DFT results

compound	symmetry	functional	result	measured
trigonal Ga6RhMg2	#164	r2SCAN	L* (CIELAB colour) 84; a* 0.00; CIELAB b* 2; C* (CIELAB color) 3	-
orthorhombic InNi9La2	#65	r2SCAN	per-atom electron population of the occupied La(5d) states 2.5; centre of gravity of the occupied La 5d states with respect to the Fermi energy -2.79 eV; per-atom electron population of the occupied La(4f) states 0.2; centre of gravity of the occupied La 4f states with respect to the Fermi energy -1.78 eV; per-atom electron population of the occupied Ni(3d) states 8.8; centre of gravity of the occupied Ni 3d states with respect to the Fermi energy -1.77 eV	-
tetragonal AlNa2BO4	#82	PBEsol+D3	cell volume per atom 10 A^3/atom	-
orthorhombic SnAu6Pd	#38	r2SCAN	450 nm reflectance 57 %; 550 nm reflectance 63 %; 633 nm reflectance 68 %; 650 nm reflectance 69 %	-
ZnIn4Sb4S	R3m	PET-OMat-S (machine-learned potential)	enthalpy of formation -0.2 eV per atom	-
hexagonal N2O5	#194	r2SCAN+rVV10	enthalpy of formation -0.1 eV per atom	N2O5 (solid): formation enthalpy -43.1 kJ/mol (crystalline solid, ionic NO2+ NO3-)
orthorhombic YCeTe6	#38	r2SCAN+rVV10	D(E_F) with spin-orbit interaction 0.33 per eV per atom	-
orthorhombic Au5Cu2Si	#63	r2SCAN	D(E_F) with spin-orbit interaction 0.25 per eV per atom	-